Calculated properties

- Ba3FeSn2O9 (No. 164): MS1 magnetic moment per formula unit 4.00 μB
- Cs2VMnF6 (No. 225): LAK magnetic moment per formula unit 2.0 μB
- SrMn2O4 (Ama2): r2SCAN+U+rVV10 total magnetic moment 0.00 μB/formula unit
- TlAgHgSe3 (No. 8): HSE06 hybrid DFT magnetic moment 0.00 μB/formula unit